r²SCAN run on AuPtPd₂ (#166) finished: Pd-4d N(EF) per eV per Pd atom = 1.25, Pt-5d N(EF) per eV per Pt atom = 1.48, Au-5d N(EF) per eV per Au atom = 0.18
r²SCAN run on WTi₃B₄ (#6) finished: Ti-3d N(EF) per eV per Ti atom = 0.68, W-5d N(EF) per eV per W atom = 0.64, B-2p N(EF) per eV per B atom = 0.069
r²SCAN run on NbV4Ni4P4 (I4/m) finished: Nb-4d N(EF) per eV per Nb atom = 0.26, V-3d N(EF) per eV per V atom = 0.99, Ni-3d N(EF) per eV per Ni atom = 0.48, P-3p N(EF) per eV per P atom = 0.088
r²SCAN run on La2Au3Ge5 (Ibam) finished: La-5d N(EF) per eV per La atom = 0.28, La-4f N(EF) per eV per La atom = 0.12, Au-5d N(EF) per eV per Au atom = 0.090, Ge-4s N(EF) per eV per Ge atom = 0.060, Ge-4p N(EF) per eV per Ge atom = 0.25
r²SCAN run on Ga₃Ir₄Fe (#123) finished: Fe-3d N(EF) per eV per Fe atom = 1.17, Ir-5d N(EF) per eV per Ir atom = 0.53, Ga-4s N(EF) per eV per Ga atom = 0.016, Ga-4p N(EF) per eV per Ga atom = 0.097
r²SCAN run on PtNi (#59) finished: Ni-3d N(EF) per eV per Ni atom = 1.40, Pt-5d N(EF) per eV per Pt atom = 0.66
r²SCAN run on ZrCrAs2 (P-3m1) finished: Zr-4d N(EF) per eV per Zr atom = 0.67, Cr-3d N(EF) per eV per Cr atom = 0.46, As-4s N(EF) per eV per As atom = 0.014, As-4p N(EF) per eV per As atom = 0.14
r²SCAN run on Ir₄MgBa₂Ge₄ (#63) finished: Ba-5d N(EF) per eV per Ba atom = 0.42, Ir-5d N(EF) per eV per Ir atom = 0.43, Ge-4s N(EF) per eV per Ge atom = 0.045, Ge-4p N(EF) per eV per Ge atom = 0.29